crystal, space group, theory, result
ZnInAsSe, R3m, HSE06 + SOC, undoped conductivity σ divided by scattering time τ at 600 K 0.00039 ×10¹⁸ per Ω m s; undoped conductivity σ divided by scattering time τ at 900 K 0.014 ×10¹⁸ per Ω m s
AgCuS, Cmcm, HSE06 + SOC, relaxation-time-normalized electrical conductivity of the undoped crystal parallel to the a axis at 600 K 0.00029 ×10¹⁸ per Ω m s; relaxation-time-normalized electrical conductivity of the undoped crystal parallel to the a axis at 900 K 0.018 ×10¹⁸ per Ω m s; undoped electrical conductivity over relaxation time along the b axis at 900 K 0.011 ×10¹⁸ per Ω m s; intrinsic σ/τ along c at 600 K 0.00018 ×10¹⁸ per Ω m s; intrinsic σ/τ along c at 900 K 0.0099 ×10¹⁸ per Ω m s